{"formula": "Pt(111) coating on rock salt-type TaN(001)", "xc": "r2SCAN+rVV10", "remark": "this method failed its lab check", "contact angle (CA) [°]": 0}